DFT results

Within r2SCAN meta-GGA, Ti₄Cr₄Si₇ (space group I4/mmm, tetragonal) is found to have a mean Bader charge (Ti) of 1.33 e, a mean Bader charge (Cr) of 0.36 e and a mean Bader charge (Si) of -0.96 e. Within r2SCAN+U, NaMo₂O₂(PO₄)(P₂O₇) (space group P1̄, triclinic) is found to have a Curie Weiss temperature of -9.9 K. RbP (space group Pnma, orthorhombic) was studied in r2SCAN+rVV10, where its wavelength (dip in reflectance) equals 500 nm and its reflectance (dip in reflectance) equals 12 %. ZrTaN₃ (space group Pnma, orthorhombic) was studied in r2SCAN meta-GGA, where its formation energy equals -1.45 eV per atom. Hf₉ZnSn₂ (space group P4/mmm, tetragonal) was studied in r2SCAN meta-GGA, where its formation energy equals -0.20 eV per atom. Ru₂PtAl₃ (space group Cmmm, orthorhombic) was studied in GGA-PBEsol, where its density of states within about 0.2 eV of the Fermi level equals 0.283 states/eV per atom, its shear modulus (Hill average) equals 122.7 GPa, its Young's modulus (Hill average) equals 310.1 GPa, its Poisson's ratio (Hill average) equals 0.263, its longitudinal speed of sound in a polycrystal equals 6.218 km/s and its transverse speed of sound in a polycrystal equals 3.524 km/s. Within r2SCAN meta-GGA, ScZn₂Ga₃ (space group Cmmm, orthorhombic) is found to have an electrons per atom (filled shells, Ga 4p) of 2.5 and a band centre from the Fermi level (filled shells, Ga 4p) of -3.78 eV. K₂FeGe₃Se₈ (space group P2₁, monoclinic) was studied in HSE06+D3 (remark: D3 may have made this false), where its spin moment of Fe equals 3.46 μB.